Within r2SCAN+rVV10, CsMn2NS [I4mm] is found to have a cell volume V (Z = 2) of 199.2 Å³.
Within PBEsol, Ru2Rh [P63/mmc] is found to have a cell volume V (6 atoms) of 80.35 Å³.
Within optB88-vdW, TiWTaC3 [P3m1] is found to have a cell volume V (6 atoms) of 63.96 Å³.
tetragonal ScAsS [P4/nmm] was studied in r2SCAN, where its cell volume V equals 109.1 Å³, its number of formula units Z equals 2 and its volume per atom equals 18.19 Å³.
monoclinic RuAsSe [P2_1/c] was studied in PET-OMat-S (machine-learned potential), where its cell volume V equals 215.8 Å³ and its number of formula units Z equals 4.
Within PET-MAD-S 1.6 (machine-learned potential), monoclinic HfWO4 [P2_1] is found to have a cell volume V (12 atoms) of 130.4 Å³ and a volume per atom of 10.87 Å³.
rhombohedral CsSbTe2 [R3m] was studied in PET-OMat-S (machine-learned potential), where its cell volume V (hexagonal axes) equals 488.0 Å³ and its number of formula units Z equals 3.
Within MACE-MPA-0 (machine-learned potential), monoclinic Ga2ScAl3B2N8 [Cm] is found to have a cell volume V (32 atoms) of 318.2 Å³.
monoclinic SnMgO2 [P2_1/m] was studied in PBEsol, where its cell volume V (Z = 2) equals 127.7 Å³ and its volume per atom equals 15.96 Å³.
cubic Mg2PbZrO6 [Fm-3m] was studied in MACE-MPA-0 (machine-learned potential), where its cell volume V (Z = 4) equals 574.1 Å³ and its volume per atom equals 14.35 Å³.
Within PBEsol, hexagonal RbNaSc2S4 [P-6m2] is found to have a cell volume V of 172.8 Å³, a number of formula units Z of 1 and a volume per atom of 21.60 Å³.
cubic TiCu3 [Fm-3m] was studied in r2SCAN, where its cell volume V equals 202.4 Å³, its number of formula units Z equals 4 and its volume per atom equals 12.65 Å³.
monoclinic AgAl5 [P2/m] was studied in r2SCAN, where its cell volume V equals 97.10 Å³, its number of atoms in the cell equals 6 and its volume per atom equals 16.18 Å³.
hexagonal CrAs2 (chromium diarsenide) [P6_3/mmc] was studied in MACE-MPA-0 (machine-learned potential) (remark: doubtful: it relaxed to a cell whose proportions differ from the given one's by over 8%), where its cell volume V (6 atoms) equals 99.05 Å³.
Within r2SCAN, hexagonal ScAu2Zn3 [P6/mmm] is found to have a cell volume V of 101.4 Å³ and a number of atoms in the cell of 6.
Within r2SCAN+rVV10, NaCl-type yttrium arsenide is found to have a cell volume V (8 atoms) of 195.6 Å³.